First-principles data

Formula	Symmetry	Functional	N(E$_F$) including spin-orbit coupling [per eV per atom]
NaMnI$_4$	C2/m	r2SCAN+U+rVV10	0.63
Au$_8$GaGe$_2$	P2/m	r2SCAN	0.32